Simulation summary

| formula | space group | system | theory | remark | result |
|---|---|---|---|---|---|
| Ba$_{2}$Cu$_{6}$P$_{3}$ | P$\bar{6}$2m, No. 189 | - | r2SCAN | - | color coordinate L* 70; a* value 4; b* value -4; C* (CIELAB color) 6 |
| K3GdSi2O7 | P63/mcm | - | HSE06 | - | calculated direct gap E$_{g}$^dir 5.23 eV |
| CdHg2Zn2S5 | R3m | - | PET-OMat-S (machine-learned potential) | - | elastic constant C$_{44}$ 19.19 GPa; ν$_{VRH}$ 0.334; polycrystalline P-wave velocity 3.878 km/s; S-wave velocity of the polycrystalline material 1.934 km/s; Debye temperature from elastic constants 224.0 K |
| C14H15Cl2HgN3 | P-1 | - | HSE06 | - | calculated bandgap 2.48 eV |
| Pm-3n Nb3Pt(111) on R-3m Bi2Se3(0001) | - | - | r2SCAN+rVV10 with HSE06 band edges | this method failed a lab check: a barrier's change between two metals on one substrate | Schottky barrier height for holes 0.17 eV |
| Ba2TiSnO6 | Fm-3m | - | r2SCAN | - | mean atomic volume 13.4 Å³ per atom |
| BaSr4O5 | C2/m | electrons | r2SCAN + SOC | - | maximum power factor per unit relaxation time (PF/τ) at 300 K 10 ×10¹⁰ W/(m K² s); maximum power factor per unit relaxation time (PF/τ) at 600 K 30 ×10¹⁰ W/(m K² s); maximum power factor per unit relaxation time (PF/τ) at 900 K 53 ×10¹⁰ W/(m K² s) |
| hafnium monosilicide | Cmcm, No. 63 | - | r2SCAN | - | mean atoms-in-molecules (AIM) basin volume for Hf 14.6 Å³; mean atoms-in-molecules (AIM) basin volume for Si 19.1 Å³ |